Calculated properties

1. Sr6Nb2O11 (P1): r2SCAN elastic constant (C44) 49.1 GPa, elastic constant (C55) 47.4 GPa, elastic constant (C66) 46.1 GPa, elastic constant (C14) -0.9 GPa, elastic constant (C15) 3.6 GPa, elastic constant (C16) 4.4 GPa
2. DyFe₄Si₂ (Pnnm, #58): r2SCAN elastic constant (C11) 180 GPa, elastic constant (C12) 89.7 GPa, elastic constant (C13) 121 GPa, elastic constant (C22) 241 GPa, elastic constant (C23) 63.6 GPa, elastic constant (C33) 270 GPa
3. La3Ni2Al7 (R-3m): r2SCAN elastic constant (C11) 148 GPa, elastic constant (C12) 42.3 GPa, elastic constant (C13) 55.6 GPa, elastic constant (C33) 151 GPa, elastic constant (C44) 59.6 GPa, elastic constant (C14) -6.9 GPa
4. Ba7Ti2Ta4O21 (R-3m): r2SCAN elastic constant (C11) 252 GPa, elastic constant (C12) 86.4 GPa, elastic constant (C13) 70.2 GPa, elastic constant (C33) 210 GPa, elastic constant (C44) 50.1 GPa, elastic constant (C14) 25.4 GPa
5. Pd₃Pt₄W₂ (C2/m, #12): r2SCAN elastic constant (C11) 438 GPa, elastic constant (C12) 234 GPa, elastic constant (C13) 174 GPa, elastic constant (C22) 387 GPa, elastic constant (C23) 220 GPa, elastic constant (C33) 398 GPa
6. Ag₃Pt (Pm3̄m, #221): r2SCAN elastic constant (C11) 164 GPa, elastic constant (C12) 123 GPa, elastic constant (C44) 52.9 GPa
7. KNaO₅Si₂ (P2₁/c, #14): r2SCAN elastic constant (C44) 21.0 GPa, elastic constant (C55) 36.4 GPa, elastic constant (C66) 30.9 GPa, elastic constant (C15) -2.0 GPa, elastic constant (C25) 7.7 GPa, elastic constant (C35) 0.7 GPa
8. HfTi2AgN (P4/mmm): r2SCAN elastic constant (C11) 278 GPa, elastic constant (C12) 153 GPa, elastic constant (C13) 82.5 GPa, elastic constant (C33) 350 GPa, elastic constant (C44) 80.1 GPa, elastic constant (C66) 61.8 GPa
9. Ag₂CaTe₂ (P3̄m1, #164): r2SCAN+rVV10 elastic constant (C11) 75.2 GPa, elastic constant (C12) 38.7 GPa, elastic constant (C13) 35.4 GPa, elastic constant (C33) 75.9 GPa, elastic constant (C44) 13.3 GPa, elastic constant (C14) 3.1 GPa
10. Bi₂O₆ScY (R3, #146): r2SCAN elastic constant (C11) 140 GPa, elastic constant (C12) 76.6 GPa, elastic constant (C13) 23.6 GPa, elastic constant (C33) 93.8 GPa, elastic constant (C44) 30.2 GPa, elastic constant (C14) 14.5 GPa
11. CuMgTe₃Y (P2₁/m, #11): r2SCAN+rVV10 elastic constant (C46) -2.1 GPa
12. CrSe₄Ti (P2/m, #10): r2SCAN+rVV10 elastic constant (C11) 108 GPa, elastic constant (C12) 24.3 GPa, elastic constant (C13) 26.2 GPa, elastic constant (C22) 116 GPa, elastic constant (C23) 24.7 GPa, elastic constant (C33) 42.4 GPa